| Compound | Symmetry | Method | Result |
|---|---|---|---|
| ZrAuZn | P63/mmc | DFT-r2SCAN | unit cell volume (6 atoms) 109.8 Å³; volume per atom 18.30 Å³ |
| YTl2O | P4/nmm | DFT-r2SCAN | conventional cell volume (8 atoms) 177.5 Å³ |